Computed values

MgSe6Sn5 (P4mm) by r2SCAN+rVV10 -> unit cell volume (Z = 1) 332.4 Å³, volume per atom 27.70 Å³
Cd2HgS4Sn (Pmm2) by WC -> unit cell volume (Z = 1) 217.2 Å³
AlLiSe4Sn (I-4) by HSEsol -> unit cell volume 362.0 Å³, number of formula units Z 2
AlCu (Pm-3m) by EAM (force field) -> unit cell volume 27.95 Å³, number of formula units Z 1
BiSeTe (C2/m) by MS-B86bl -> unit cell volume (Z = 4) 388.9 Å³, volume per atom 32.41 Å³
L12 LuPt3 by r²SCAN -> unit cell volume (4 atoms) 66.52 Å³, volume per atom 16.63 Å³
Hf3S6Se2Ta (C2/m) by optB88-vdW -> unit cell volume (24 atoms) 535.5 Å³
F6InPd (P-1) by PET-MAD-S 1.6 (machine-learned potential) -> unit cell volume 107.9 Å³, number of formula units Z 1
CeCuInS3 (Cmcm) by r²SCAN -> unit cell volume 572.4 Å³, number of formula units Z 4
Na2CaThSe4 (P2/m) by r2SCAN+rVV10 -> unit cell volume 212.6 Å³, number of atoms in the cell 8
CsI6LaTl2 (R3) by r²SCAN -> unit cell volume (hexagonal axes, Z = 3) 1575 Å³
NaMn2SbS (P4mm) by r²SCAN -> unit cell volume (5 atoms) 125.3 Å³